DFT results

Within GGA-PBEsol, CoIrSi4 (space group R-3m) is found to have a cell volume (hexagonal axes) of 498.9 Å³ and a number of atoms in the cell of 36.
Within AM05, Pt3Co3Fe2 (space group P-4m2) is found to have a cell volume (Z = 1) of 100.0 Å³ and a volume per atom of 12.50 Å³.
PtTe2 (space group P-3m1) was studied in LDA, where its cell volume (3 atoms) equals 72.42 Å³.
Within SevenNet-l3i5 (machine-learned potential), Ir2BC (space group P-6m2) is found to have a cell volume of 176.7 Å³, a number of formula units Z of 4 and a volume per atom of 11.04 Å³.
HfTe2 (space group P6_3/mmc) was studied in LDA, where its cell volume equals 171.2 Å³ and its number of formula units Z equals 2.
Within r2SCAN+rVV10, Ge2Si (space group P4_2/ncm) is found to have a cell volume of 268.3 Å³ and a number of atoms in the cell of 12.
AlGa2Sb3 (space group Imm2) was studied in GGA-PBE, where its cell volume equals 361.3 Å³ and its number of atoms in the cell equals 12.
Within PET-MAD-S 1.6 (machine-learned potential), Cd2ZnSeTe2 (space group I-4m2) is found to have a cell volume of 369.6 Å³, a number of formula units Z of 2 and a volume per atom of 30.80 Å³.
Ga2AlInO6 (space group Cm) was studied in SevenNet-l3i5 (machine-learned potential), where its cell volume equals 235.2 Å³ and its number of formula units Z equals 2.
Within PET-MAD-S 1.6+D3(BJ) (machine-learned potential), CuAgClBr (space group P3m1) is found to have a cell volume of 95.15 Å³ and a number of atoms in the cell of 4.
In3RhCa3Ge2 (space group P-62m) was studied in MACE-MPA-0 (machine-learned potential), where its cell volume (9 atoms) equals 209.1 Å³.
Within HSE06+D3, KC6O3NH4 (space group P21/c) is found to have a cell volume (60 atoms) of 666.0 Å³ and a volume per atom of 11.10 Å³.